According to PBEsol+DMFT, the (0001) facet of Rh (R$\bar{3}$m) (film thickness 4.4 Å) has a coefficient of the T-linear term in the electronic heat capacity of 5.809 mJ/(mol K²).